Computed values

La6Au5In [Immm] was studied in r2SCAN meta-GGA, where its La 5d electron count per atom (filled states) equals 2.2, its DOS-weighted average of E − E_F over occupied La 5d states equals -2.33 eV, its La 4f electron count per atom (filled states) equals 0.2, its DOS-weighted average of E − E_F over occupied La 4f states equals -1.89 eV, its Au 5d electron count per atom (filled states) equals 9.6 and its DOS-weighted average of E − E_F over occupied Au 5d states equals -4.86 eV.
MgInSn4 [C2/m] was studied in r2SCAN meta-GGA, where its In 5s electron count per atom (filled states) equals 1.4, its DOS-weighted average of E − E_F over occupied In 5s states equals -5.12 eV, its In 5p electron count per atom (filled states) equals 2.0, its DOS-weighted average of E − E_F over occupied In 5p states equals -3.83 eV, its Sn 5s electron count per atom (filled states) equals 1.6 and its DOS-weighted average of E − E_F over occupied Sn 5s states equals -6.94 eV.
Within r2SCAN+rVV10, RbNa3Ca4Br12 [Im-3] is found to have a Rb 4p electron count per atom (filled states) of 6.0, a barycentre of the filled part of the Rb 4p band referenced to the valence band edge E_v of -9.00 eV, a Br 4p electron count per atom (filled states) of 5.8 and a barycentre of the filled part of the Br 4p band referenced to the valence band edge E_v of -0.97 eV.
Sr3OS2 [C2/c] was studied in r2SCAN meta-GGA, where its O 2p electron count per atom (filled states) equals 5.4, its barycentre of the filled part of the O 2p band referenced to the valence band edge E_v equals -1.10 eV, its S 3p electron count per atom (filled states) equals 5.4 and its barycentre of the filled part of the S 3p band referenced to the valence band edge E_v equals -1.20 eV.
BaLaMnO4 [Pnma, orthorhombic] was studied in r2SCAN+U, where its Mn 3d electron count per atom (filled states) equals 5.0, its barycentre of the filled part of the Mn 3d band referenced to the valence band edge E_v equals -3.57 eV, its O 2p electron count per atom (filled states) equals 5.0 and its barycentre of the filled part of the O 2p band referenced to the valence band edge E_v equals -2.51 eV.
RbAlW2O8 [P-3m1, trigonal] was studied in r2SCAN meta-GGA, where its Rb 4p electron count per atom (filled states) equals 6.0, its barycentre of the filled part of the Rb 4p band referenced to the valence band edge E_v equals -7.99 eV, its Al 3p electron count per atom (filled states) equals 0.6, its barycentre of the filled part of the Al 3p band referenced to the valence band edge E_v equals -4.50 eV, its W 5d electron count per atom (filled states) equals 3.2 and its barycentre of the filled part of the W 5d band referenced to the valence band edge E_v equals -3.54 eV.
Within r2SCAN+rVV10, C15H15ClF3NO3S [P-1, triclinic] is found to have a F 2p electron count per atom (filled states) of 5.2 and a barycentre of the filled part of the F 2p band referenced to the valence band edge E_v of -6.27 eV.
perovskite MgCoH3 was studied in r2SCAN meta-GGA, where its Co 3d electron count per atom (filled states) equals 8.2, its barycentre of the filled part of the Co 3d band referenced to the valence band edge E_v equals -1.70 eV, its H 1s electron count per atom (filled states) equals 1.4 and its barycentre of the filled part of the H 1s band referenced to the valence band edge E_v equals -6.23 eV.
Within r2SCAN+rVV10, EuAgSb [P6_3/mmc, hexagonal] is found to have a Eu 5d electron count per atom (filled states) of 1.6, a Eu 4f electron count per atom (filled states) of 6.9, a DOS-weighted average of E − E_F over occupied Eu 4f states of -0.33 eV, an Ag 4d electron count per atom (filled states) of 9.8, a DOS-weighted average of E − E_F over occupied Ag 4d states of -5.52 eV and a Sb 5s electron count per atom (filled states) of 1.5.
Within r2SCAN+rVV10, (NH4)4(CO3)(HCO3)2·H2O [Fmm2, orthorhombic] is found to have a N 2p electron count per atom (filled states) of 4.2 and a barycentre of the filled part of the N 2p band referenced to the valence band edge E_v of -6.99 eV.
MgSn [Pmmn, orthorhombic] was studied in r2SCAN meta-GGA, where its Sn 5s electron count per atom (filled states) equals 1.8, its DOS-weighted average of E − E_F over occupied Sn 5s states equals -7.13 eV, its Sn 5p electron count per atom (filled states) equals 3.3 and its DOS-weighted average of E − E_F over occupied Sn 5p states equals -2.68 eV.
Na2NiCoF6 [P2_1/c, monoclinic] was studied in r2SCAN+U, where its Ni 3d electron count per atom (filled states) equals 8.2, its barycentre of the filled part of the Ni 3d band referenced to the valence band edge E_v equals -2.56 eV, its Co 3d electron count per atom (filled states) equals 7.1, its barycentre of the filled part of the Co 3d band referenced to the valence band edge E_v equals -2.16 eV, its F 2p electron count per atom (filled states) equals 5.8 and its barycentre of the filled part of the F 2p band referenced to the valence band edge E_v equals -3.87 eV.
FeInIrO6 [P-31c, trigonal] was studied in r2SCAN+U, where its Ir 5d electron count per atom (filled states) equals 6.1, its barycentre of the filled part of the Ir 5d band referenced to the valence band edge E_v equals -4.98 eV, its O 2p electron count per atom (filled states) equals 4.9 and its barycentre of the filled part of the O 2p band referenced to the valence band edge E_v equals -3.25 eV.
Sr2Pd4In3Ge [P-4m2, tetragonal] was studied in r2SCAN meta-GGA, where its Pd 4d electron count per atom (filled states) equals 9.4, its DOS-weighted average of E − E_F over occupied Pd 4d states equals -3.11 eV, its In 5s electron count per atom (filled states) equals 1.3, its DOS-weighted average of E − E_F over occupied In 5s states equals -5.71 eV, its In 5p electron count per atom (filled states) equals 2.2 and its DOS-weighted average of E − E_F over occupied In 5p states equals -2.48 eV.
Within r2SCAN+rVV10, Rb2MoO2S2 [C2/c, monoclinic] is found to have a Rb 4p electron count per atom (filled states) of 6.0, a barycentre of the filled part of the Rb 4p band referenced to the valence band edge E_v of -9.66 eV, a Mo 4d electron count per atom (filled states) of 4.1, a barycentre of the filled part of the Mo 4d band referenced to the valence band edge E_v of -3.95 eV, an O 2p electron count per atom (filled states) of 4.8 and a barycentre of the filled part of the O 2p band referenced to the valence band edge E_v of -3.22 eV.
NiRh2Te2 [Ibam, orthorhombic] was studied in r2SCAN meta-GGA, where its Ni 3d electron count per atom (filled states) equals 8.9, its DOS-weighted average of E − E_F over occupied Ni 3d states equals -1.98 eV, its Rh 4d electron count per atom (filled states) equals 8.4, its DOS-weighted average of E − E_F over occupied Rh 4d states equals -2.39 eV, its Te 5s electron count per atom (filled states) equals 1.7 and its DOS-weighted average of E − E_F over occupied Te 5s states equals -12.67 eV.